PBEsol run on Mg2SnSiN4 (space group I-42m) finished: static dielectric constant = 9.6
r2SCANh run on Cd1 Ge1 Se3 Sn3 Te2 (space group P3m1, No. 156) finished: static dielectric constant = 57.7